Computed values

[DFT (r2SCAN)] Hg2CdO2(SO4) (space group P-1): modulus of rigidity (G) = 17.4 GPa, Young's modulus E = 47.9 GPa, Poisson coefficient = 0.38, theoretical density = 7.21 g/cm^3, bulk modulus (K) = 56.1 GPa, universal anisotropy factor AU = 3.3
[r2SCAN+U] Fe15Mn8CaO32 (space group P-1): modulus of rigidity (G) = 70 GPa, Young's modulus E = 184 GPa
[DFT (r2SCAN)] SnNiSr (space group C2/m): modulus of rigidity (G) = 23.4 GPa, Young's modulus E = 58.9 GPa, Poisson coefficient = 0.26, theoretical density = 5.84 g/cm^3, bulk modulus (K) = 38.5 GPa, universal anisotropy factor AU = 1.6
[DFT (r2SCAN)] Zn3PtMg2 (space group R-3m): modulus of rigidity (G) = 61.8 GPa, Young's modulus E = 155 GPa, Poisson coefficient = 0.25, theoretical density = 7.66 g/cm^3, bulk modulus (K) = 103 GPa, universal anisotropy factor AU = 0.30
[DFT (r2SCAN)] Ba3Sc2HfO9 (space group P-3m1): modulus of rigidity (G) = 70.3 GPa, Young's modulus E = 180 GPa, Poisson coefficient = 0.28, theoretical density = 6.24 g/cm^3, bulk modulus (K) = 138 GPa, universal anisotropy factor AU = 0.24
[r2SCAN+rVV10] CrSbS4 (space group C2/m): modulus of rigidity (G) = 26.0 GPa, Young's modulus E = 63.8 GPa, Poisson coefficient = 0.23, theoretical density = 3.97 g/cm^3, bulk modulus (K) = 27.9 GPa, universal anisotropy factor AU = 6.4
[DFT (r2SCAN)] V2TiN (space group P4/nmm): modulus of rigidity (G) = 94.4 GPa, Young's modulus E = 245 GPa, Poisson coefficient = 0.30, theoretical density = 5.79 g/cm^3, bulk modulus (K) = 198 GPa, universal anisotropy factor AU = 0.27
[DFT (r2SCAN)] Zr2HfSc6 (space group C2/m): modulus of rigidity (G) = 36.1 GPa, Young's modulus E = 91.7 GPa, Poisson coefficient = 0.27, theoretical density = 4.82 g/cm^3, bulk modulus (K) = 66.6 GPa, universal anisotropy factor AU = 0.16
[r2SCAN+U+rVV10] Mn2HfSi2O9 (space group Cm): modulus of rigidity (G) = 50.2 GPa, Young's modulus E = 123 GPa
[DFT (r2SCAN)] Sc3Ni4P4 (space group Immm): modulus of rigidity (G) = 98.8 GPa, Young's modulus E = 246 GPa, Poisson coefficient = 0.25, theoretical density = 5.59 g/cm^3, bulk modulus (K) = 161 GPa, universal anisotropy factor AU = 0.20
[DFT (r2SCAN)] ZnPt2La (space group R-3m): modulus of rigidity (G) = 37.9 GPa, Young's modulus E = 102 GPa, Poisson coefficient = 0.34, theoretical density = 11.9 g/cm^3, bulk modulus (K) = 107 GPa, universal anisotropy factor AU = 0.16
[DFT (r2SCAN)] In3Bi2O8 (space group C2/m): modulus of rigidity (G) = 32.8 GPa, Young's modulus E = 90.4 GPa, Poisson coefficient = 0.38, theoretical density = 7.81 g/cm^3, bulk modulus (K) = 120 GPa, universal anisotropy factor AU = 0.88
[DFT (r2SCAN)] yttrium trifluoride (YF3) (space group P-3c1): modulus of rigidity (G) = 59 GPa, Young's modulus E = 154 GPa
[DFT (r2SCAN)] Pt6TiMg (space group Fm-3m): modulus of rigidity (G) = 105 GPa, Young's modulus E = 275 GPa
[DFT (r2SCAN)] FeCrB (space group Ima2): modulus of rigidity (G) = 169 GPa, Young's modulus E = 400 GPa, Poisson coefficient = 0.18, theoretical density = 7.17 g/cm^3, bulk modulus (K) = 211 GPa, universal anisotropy factor AU = 0.10
[DFT (r2SCAN)] HoB2 (space group P6/mmm): modulus of rigidity (G) = 165 GPa, Young's modulus E = 376 GPa, Poisson coefficient = 0.14, theoretical density = 8.69 g/cm^3, bulk modulus (K) = 175 GPa, universal anisotropy factor AU = 0.03 [experiment: density 8.8 g/cm³ (AlB2 type, calculated from lattice constants)]
[DFT (r2SCAN)] HfZr2Al4C6 (space group R-3m): modulus of rigidity (G) = 146 GPa, Young's modulus E = 353 GPa
[r2SCAN+rVV10] Sr2Si5N8 (space group Cc): modulus of rigidity (G) = 101 GPa, Young's modulus E = 253 GPa
[r2SCAN+rVV10] C2H9GaN2 (space group Cc): modulus of rigidity (G) = 5.3 GPa, Young's modulus E = 13.4 GPa, Poisson coefficient = 0.25, theoretical density = 1.74 g/cm^3, bulk modulus (K) = 8.8 GPa, universal anisotropy factor AU = 1.3
[DFT (r2SCAN)] Co3La2As4 (space group P-4m2): modulus of rigidity (G) = 64.9 GPa, Young's modulus E = 161 GPa, Poisson coefficient = 0.24, theoretical density = 7.49 g/cm^3, bulk modulus (K) = 104 GPa, universal anisotropy factor AU = 0.23
[DFT (r2SCAN)] Sn2Pd6Ge (space group P-62m): modulus of rigidity (G) = 42.5 GPa, Young's modulus E = 117 GPa, Poisson coefficient = 0.37, theoretical density = 10.7 g/cm^3, bulk modulus (K) = 147 GPa, universal anisotropy factor AU = 1.3
[r2SCAN+U] clinopyroxene CrNaGe2O6: modulus of rigidity (G) = 55.8 GPa, Young's modulus E = 141 GPa, Poisson coefficient = 0.26, theoretical density = 4.59 g/cm^3, bulk modulus (K) = 91.8 GPa, universal anisotropy factor AU = 1.3
[DFT (r2SCAN)] NiHoSrH5 (space group P21/c): modulus of rigidity (G) = 21 GPa, Young's modulus E = 56 GPa
[DFT (r2SCAN)] BeZn4S5 (space group I-4m2): modulus of rigidity (G) = 40 GPa, Young's modulus E = 103 GPa
[r2SCAN+rVV10] Bi4P6Se18 (space group P-1): modulus of rigidity (G) = 15 GPa, Young's modulus E = 37 GPa
[DFT (r2SCAN)] InBiO4 (space group I41md): modulus of rigidity (G) = 60 GPa, Young's modulus E = 159 GPa
[DFT (r2SCAN)] Al15Co17 (space group P4/mmm): modulus of rigidity (G) = 117 GPa, Young's modulus E = 289 GPa
[DFT (r2SCAN)] MgCu6La4S10 (space group P-1): modulus of rigidity (G) = 38.8 GPa, Young's modulus E = 100 GPa, Poisson coefficient = 0.29, theoretical density = 5.22 g/cm^3, bulk modulus (K) = 78.0 GPa, universal anisotropy factor AU = 0.33
[DFT (r2SCAN)] AuNi2CoN (space group P4/mmm): modulus of rigidity (G) = 76.5 GPa, Young's modulus E = 205 GPa, Poisson coefficient = 0.34, theoretical density = 11.5 g/cm^3, bulk modulus (K) = 215 GPa, universal anisotropy factor AU = 0.41
[DFT (r2SCAN)] VBaTlO4 (space group Pnma): modulus of rigidity (G) = 18.1 GPa, Young's modulus E = 48.7 GPa, Poisson coefficient = 0.35, theoretical density = 6.21 g/cm^3, bulk modulus (K) = 53.3 GPa, universal anisotropy factor AU = 2.9
[r2SCAN+U] MnFeIn2O6 (space group R3m): modulus of rigidity (G) = 67 GPa, Young's modulus E = 178 GPa
[r2SCAN+rVV10] Cu3RbS2 (space group P-3m1): modulus of rigidity (G) = 12 GPa, Young's modulus E = 31 GPa